Computed values

According to PBEsol, BaLiAgGeSe4 (space group I-4) has a cell volume V (16 atoms) of 405.3 Å³. At the rev-vdW-DF2 level, orthorhombic germanium(II) sulfide (space group Pnma) shows a cell volume V of 166.5 Å³ and a number of atoms in the cell of 8. According to HSE06, orthorhombic palladium diselenide (space group Pbca) has a cell volume V of 300.4 Å³ and a number of atoms in the cell of 12. According to PBEsol, Sr3Nb2SnO9 (space group P4/mmm) has a cell volume V of 197.2 Å³, a number of formula units Z of 1 and a volume per atom of 13.14 Å³. At the r2SCAN+rVV10 level, trigonal Li₂PdI₆ (space group P3̄1m) shows a cell volume V of 290.9 Å³ and a number of atoms in the cell of 9. At the r²SCAN level, rhombohedral TiNb₃S₆Se₂ (space group R3̄m) shows a cell volume V (hexagonal axes) of 737.6 Å³ and a number of formula units Z of 3. According to LDA, BSe (space group P-3m1) has a cell volume V (4 atoms) of 65.14 Å³. According to r²SCAN, MnCo3Pt2Ni2 (space group P-4m2) has a cell volume V (Z = 1) of 98.89 Å³ and a volume per atom of 12.36 Å³.